| crystal | system | functional | refractive index n at 589 nm (below the direct band gap) | birefringence at 589 nm (if below the direct band gap) |
|---|---|---|---|---|
| wolframite-type ScNbO4 | gap: G0W0, wavelength: 589, thickness: 500 | r2SCAN with independent particles and G0W0's gap, at 589 nm | 2.17 | 0.111 |